Computed values

- In2(TeO3)3 (P63/m): HSE unit cell volume 487.8 Å³, number of formula units Z 2
- La₂CuNiO₅ (P4/mmm, no. 123): r²SCAN unit cell volume 112.7 Å³, number of formula units Z 1
- GeSn₈C (R3m, no. 160): GGA-PBEsol unit cell volume (hexagonal axes) 892.0 Å³, number of atoms in the cell 30
- NaCuF₆ (R3̄, no. 148): r²SCAN unit cell volume (hexagonal axes) 299.8 Å³, number of atoms in the cell 24
- 1T-PtTe₂: PBE+D3(BJ) unit cell volume 72.27 Å³, number of atoms in the cell 3
- ZnAlB₄ (Immm, no. 71): r²SCAN unit cell volume 104.6 Å³, number of formula units Z 2
- Zr3TiC2Sn2 (P3m1): GGA-PBEsol unit cell volume 134.6 Å³, number of formula units Z 1
- ScMgPt₂Al (I4̄m2, no. 119): HSE unit cell volume (10 atoms) 178.5 Å³
- V₂TiReS₈ (Pmm2, no. 25): vdW-DF2 unit cell volume 237.2 Å³, number of formula units Z 1
- Ho₃Cu₄Sn₄ (Immm, no. 71): r²SCAN unit cell volume (Z = 2) 445.3 Å³, volume per atom 20.24 Å³
- Mg₆PtGa₂ (P6̄2m, no. 189): GGA-PBEsol unit cell volume (Z = 1) 171.7 Å³, volume per atom 19.07 Å³
- L12 AuAg₃ (Pm3̄m, no. 221): AM05 unit cell volume 66.10 Å³, number of formula units Z 1